DFT results

r2SCAN meta-GGA run on orthorhombic PtMg2Sc (0 0 1) (Cmcm) finished: surface energy = 0.99 J/m2
r2SCAN+rVV10 run on orthorhombic POBr (1 0 3) (P2_12_12_1) (remark: perhaps lowered by a distortion) finished: surface energy = 0.12 J/m2
r2SCAN+rVV10 run on orthorhombic Ca2BiO6As (0 1 0) (Cmc2_1) finished: surface energy = 0.77 J/m2
HSE06 hybrid DFT run on monoclinic Cd2Rb2OSe2 (0 1 0) (C2/m), 6.4 Å thick finished: surface energy = 0.38 J/m2
r2SCAN+U run on monoclinic NiHg3O5 (0 1 0) (C2/c), nonmagnetic calculation finished: surface energy = 0.17 J/m2
r2SCAN meta-GGA run on orthorhombic NaSc7V7O32Cl (1 1 0) (Fmm2) finished: surface energy = 2.22 J/m2
vdW-DF3-opt1 run on monoclinic Al3Zn (0 1 0) (C2/m), 8.4 Å thick (remark: doubtful: it includes the strain energy of another functional's geometry) finished: surface energy = 1.03 J/m2
DFT (PBEsol) run on MoNi2Al (P4/mmm), (110) surface, 7.6 Å film finished: surface energy = 2.33 J/m2